DFT results

crystal; space group; method; spectral reflectance R(λ) at 450 nm [%]; spectral reflectance R(λ) at 550 nm [%]; spectral reflectance R(λ) at 633 nm [%]; spectral reflectance R(λ) at 650 nm [%]
BaPd2Zn2; Fddd; r2SCAN; 44; 53; 58; 59
Mg₄CdIn₃; P4/mmm; r2SCAN; 81; 86; 82; 81
SrAuIn₄; Cmcm; r2SCAN; 67; 68; 71; 72
Sr₂Al₃Si₄; Cmce; r2SCAN; 59; 61; 61; 61
MgPt2Zn3; P6/mmm; r2SCAN; 58; 65; 66; 67
CuAu₆Zn; P4/mmm; r2SCAN; 46; 59; 84; 86
Ta₂W₃Mo₂; C2/m; r2SCAN; 54; 55; 58; 59
V₂CuSb₃; P-4m2; r2SCAN; 54; 52; 49; 49
Mg6In2Al; P-62m; r2SCAN; 83; 82; 81; 81
Ta₂NbAl₂; P4/mbm; r2SCAN; 49; 49; 48; 49
SrLa₂Ag₂; Cmcm; r2SCAN; 46; 53; 62; 62
Ti₂CuAl₃; R-3m; r2SCAN; 48; 53; 54; 55
Mg₄RhAg₃; P4/mmm; r2SCAN; 70; 67; 74; 75
YV₂Ir₂; I4/mmm; r2SCAN; 40; 51; 52; 52
Hf₃Ga₂Al₄; C2/m; r2SCAN; 52; 54; 53; 54
Ca2Pt6ZnB; R-3m; r2SCAN; 54; 52; 56; 56